{"formula": "PuS", "sg": "R-3m", "xc": "DFT-r2SCAN", "Pu 6d electron count per atom (filled states)": 2.2, "Pu 5f electron count per atom (filled states)": 5.5, "plutonium 5f band centre (filled states only, Fermi level at zero) [eV]": -1.19, "S 3p electron count per atom (filled states)": 4.2, "sulfur 3p band centre (filled states only, Fermi level at zero) [eV]": -4.70}
{"formula": "Sc2Pt2In", "sg": "P4/mbm, no. 127", "xc": "DFT-r2SCAN", "In 5p electron count per atom (filled states)": 2.4, "indium 5p band centre (filled states only, Fermi level at zero) [eV]": -2.84}
{"formula": "C16H20Fe4MoN4O20", "sg": "I-42m, no. 121", "xc": "r²SCAN+rVV10", "Mo 4d electron count per atom (filled states)": 3.5, "occupied Mo 4d band centre relative to the VBM [eV]": -6.49, "C 2p electron count per atom (filled states)": 2.2, "occupied C 2p band centre relative to the VBM [eV]": -7.46, "O 2p electron count per atom (filled states)": 4.7, "occupied O 2p band centre relative to the VBM [eV]": -5.49}
{"formula": "Cu3ScSe3", "sg": "R-3", "xc": "DFT-r2SCAN", "Cu 3d electron count per atom (filled states)": 9.8, "occupied Cu 3d band centre relative to the VBM [eV]": -2.45, "Sc 3d electron count per atom (filled states)": 1.8, "occupied Sc 3d band centre relative to the VBM [eV]": -3.24, "Se 4p electron count per atom (filled states)": 4.9, "occupied Se 4p band centre relative to the VBM [eV]": -4.11}
{"formula": "BaIn2O4", "sg": "P21/c, no. 14", "xc": "DFT-r2SCAN", "Ba 5p electron count per atom (filled states)": 5.9, "occupied Ba 5p band centre relative to the VBM [eV]": -10.57, "In 5s electron count per atom (filled states)": 0.6, "occupied In 5s band centre relative to the VBM [eV]": -4.78, "In 5p electron count per atom (filled states)": 0.8, "occupied In 5p band centre relative to the VBM [eV]": -2.91}
{"formula": "Tl3AgU2S6", "sg": "C2/m", "xc": "r²SCAN+rVV10", "Tl 6s electron count per atom (filled states)": 1.9, "thallium 6s band centre (filled states only, Fermi level at zero) [eV]": -5.23, "Tl 6p electron count per atom (filled states)": 0.9, "Ag 4d electron count per atom (filled states)": 9.9, "silver 4d band centre (filled states only, Fermi level at zero) [eV]": -3.91, "U 6d electron count per atom (filled states)": 2.4}
{"formula": "CrV3O8", "sg": "Cm, no. 8", "xc": "r²SCAN+U", "Cr 3d electron count per atom (filled states)": 4.0, "occupied Cr 3d band centre relative to the VBM [eV]": -3.47, "V 3d electron count per atom (filled states)": 2.9, "occupied V 3d band centre relative to the VBM [eV]": -4.67, "O 2p electron count per atom (filled states)": 4.8, "occupied O 2p band centre relative to the VBM [eV]": -4.74}
{"formula": "Tm2S3", "sg": "Ia-3, no. 206", "xc": "DFT-r2SCAN", "Tm 5d electron count per atom (filled states)": 1.7, "S 3p electron count per atom (filled states)": 4.8, "occupied S 3p band centre relative to the VBM [eV]": -1.86}